Simulation summary

Compound; Symmetry; Functional; Absorption of a small sphere in water (400 to 700 nm) [μm²/μm³]; Absorption of a small sphere in water (700 to 1350 nm) [μm²/μm³]
LiRh3Cd4; I4/mmm; r2SCAN; 24; 5.5
NbMnFeSn; F-43m; r2SCAN; 12; 4.2
tetragonal GeIr2La; I41/amd, #141; r2SCAN; 13; 4.1
monoclinic Nb3STe; P21/m, #11; r2SCAN; 11; 4.1
Sr2PtSn; P21/m; r2SCAN; 21; 5.6
Pt2SnSb; Pmma; r2SCAN; 20; 4.7
tetragonal Rh2ScZn; P4/mmm, #123; r2SCAN; 17; 6.3
tetragonal Au5CaZn; I-4m2, #119; r2SCAN; 26; 4.0